Fr3V2Br9 (P63/mmc) by r²SCAN+U+rVV10 → CV at 50 K 197 J/(mol K), CV at 100 K 281 J/(mol K), CV at 200 K 328 J/(mol K), CV at 298 K 339 J/(mol K), CV at 600 K 346 J/(mol K), CV at 1000 K 349 J/(mol K)
Cu₂MnGaS₄ (I4̄2m) by DFT (r2SCAN) → convex hull distance ΔE_hull 8 meV/atom, cohesive energy of the solid 3.92 eV per atom, electronic density of states at the Fermi level N(EF) 0.41 per eV per atom, band-structure Sommerfeld coefficient γ_band 7.76 mJ/(mol K²), density ρ 4.18 g/cm^3